| compound | symmetry | case | functional | remark | result | experimental value |
|---|---|---|---|---|---|---|
| Ca2Pd | I4/mcm | - | DFT (r2SCAN) | - | plasma frequency 3.50 eV; root-mean-square Fermi velocity 4.62 ×10⁵ m/s; electrical resistivity times electron MFP 20.7 ×10⁻¹⁶ Ω m²; ω$_p$,min 3.17 eV; plasma frequency along the direction where it is highest 4.07 eV; ρ$_{0λ}$ along the best axis 16.4 ×10⁻¹⁶ Ω m² | - |
| CaLa6Se8 | Fm-3m | - | hybrid DFT (HSE06) | - | computed energy band gap 0.00 eV | - |
| Lu$_2$AgZn | Fm$\bar{3}$m | neutral Zn vacancy (VZn) | DFT (r2SCAN) | - | change in net magnetic moment per vacancy 0.00 μ_B | - |
| vanadium dioxide (VO$_2$) | C2/m | - | r²SCAN+U and HSE06 | - | static dielectric constant κ 18.0 | VO2 (monoclinic, P21/c): static permittivity = 30 (low-temperature insulating phase, approximate) |
| Ti$_4$Co$_7$Ni | P2/m | under an applied pressure of 20 GPa | DFT (r2SCAN) | - | lowest Γ-point phonon frequency excluding acoustic modes (imaginary reported as negative) -50.46 cm⁻¹ | - |
| LaFe$_2$Si | R3m | - | DFT (r2SCAN) | - | nearest-neighbour Fe–Fe distance 2.38 Å; NN Fe–Si separation 2.40 Å; NN La–Si separation 3.06 Å | - |
| Ti$_2$Pd$_4$Zn$_3$ | C2/m | - | DFT (r2SCAN) | - | bulk modulus K 160 GPa | - |
| Y$_6$AuBi$_2$ | P$\bar{6}$2m | - | r²SCAN+rVV10 | - | (ρλ)_max (worst transport axis) 75.4 ×10⁻¹⁶ Ω m²; transport spin polarization 74 % | - |
| Pb$_2$MnSbO$_8$ | C2/m | - | DFT (r2SCAN) | - | electron occupation of the 6s subshell per lead atom 0.9; normalized first moment of the occupied Pb 6s projected density of states about E$_F$ -8.45 eV; electron occupation of the 6p subshell per lead atom 0.9; normalized first moment of the occupied Pb 6p projected density of states about E$_F$ -4.99 eV; electron occupation of the 3d subshell per manganese atom 4.9; normalized first moment of the occupied Mn 3d projected density of states about E$_F$ -3.32 eV | - |
| HfZr$_3$C$_2$Te$_2$ | P3m1 | - | DFT (r2SCAN) | - | CIE L* 71; color coordinate a* 5; CIE 1976 b* coordinate 8; chroma C* 10 | - |
| dihafnium sulfide (Hf$_2$S) | P6$_3$/mmc | - | PBEsol + SOC | - | maximum phonon energy 41 meV | - |
| RbAsF6 | R-3 | - | DFT (r2SCAN) | - | largest phonon frequency in the Brillouin zone 729 cm⁻¹; ω$_{LO}$,max at Γ 729 cm⁻¹; arithmetic mean of the phonon frequencies 311 cm⁻¹; Debye temperature from the mean lattice vibrational frequency 597 K; maximum phonon gap 142 cm⁻¹; zero-point energy (ZPE) 57.8 meV per atom | - |
| BaRh | Cmcm | - | DFT (r2SCAN) | - | imaginary part of the interband dielectric function at 3 eV 12; imaginary part of the interband dielectric function at 5 eV 4.0 | - |
| Cs$_2$(O$_2$)F$_6$ | P1 | - | DFT (r2SCAN) | - | energy offset between the first and second valence bands 0.34 eV | - |
| LaFeGa2Al4 | P4/mmm | double counting: fixed, bands: r2scan, kelvin: 600 | r²SCAN+DMFT at 600 K with a fixed double counting | - | magnetic-ion character at the poorer band edge in DMFT, set to 0 if gapless or if a wide band determines the gap 0.00 % | - |
| chalcopyrite-type ZnSnSb$_2$ (110)/cubic CdSe (110) heterostructure | - | - | hybrid DFT (HSE06) | not checked against measurements | valence band offset (film relative to the substrate) 1.50 eV; conduction band offset (film relative to the substrate) 0.48 eV | - |